orthorhombic Co4La2Sb3As [No. 38] was studied in PBEsol, where its volume of the conventional unit cell equals 379.3 Å³ and its number of formula units Z equals 2. tetragonal GaZn2AuY [No. 119] was studied in PBEsol, where its volume of the conventional unit cell equals 181.3 Å³ and its number of atoms in the cell equals 10. cubic Cd4Te3Se [No. 215] was studied in r2SCAN+rVV10, where its unit cell volume equals 263.8 Å³ and its number of formula units Z equals 1. Within r2SCAN, trigonal VTaBa3O8 [No. 147] is found to have a unit-cell volume of 1220 Å³ and a number of atoms in the cell of 78. Within GAM, CdHg3STe3 [Amm2] is found to have a cell volume V of 579.4 Å³ and a number of formula units Z of 2. cubic strontium aluminum niobate (Sr2AlNbO6) [No. 225] was studied in r2SCAN, where its unit cell volume (Z = 4) equals 472.4 Å³ and its volume per atom equals 11.81 Å³. Within PBEsol, hexagonal Y3CBi [No. 194] is found to have a unit-cell volume of 233.7 Å³, a number of formula units Z of 2 and a volume per atom of 23.37 Å³. orthorhombic AgIrSc2 [No. 71] was studied in PBEsol, where its cell volume V (8 atoms) equals 140.3 Å³. Within PET-MAD-S 1.6 (machine-learned potential), orthorhombic Mo2NbSi6 [No. 21] is found to have a cell volume V of 245.4 Å³ and a number of atoms in the cell of 18. orthorhombic bismuth(III) iodide (BiI3) [No. 63] was studied in r2SCAN+rVV10, where its volume of the conventional unit cell (Z = 4) equals 639.0 Å³. Within PET-MAD-S 1.6 (machine-learned potential), rhombohedral W2MoC3 [No. 155] is found to have a volume of the unit cell (hexagonal axes, 18 atoms) of 188.7 Å³ and a volume per atom of 10.48 Å³. hexagonal Ag3Ni2Zr [No. 191] was studied in r2SCAN, where its unit cell volume (6 atoms) equals 99.23 Å³. Within r2SCAN+U+rVV10, CsMnVBr6 [P3m1] is found to have a unit-cell volume (Z = 1) of 308.9 Å³. rhombohedral ordered HgS0.5Se0.5 [No. 160] was studied in optPBE-vdW, where its conventional cell volume (hexagonal axes, 12 atoms) equals 352.1 Å³. cubic dicesium tin hexaiodide (Cs2SnI6) [No. 225] was studied in PBE, where its unit cell volume (36 atoms) equals 1747 Å³. Within r2SCAN+U, orthorhombic PdFeF4 [No. 65] is found to have a cell volume of 157.6 Å³ and a number of formula units Z of 2.